compound & space group & method & calculated ΔEg (smallest vertical gap minus band gap, GLLB-SC) [eV] \\
\hline
GaMg2AgTe4 & I-42m & GLLB-SC & 0.00 \\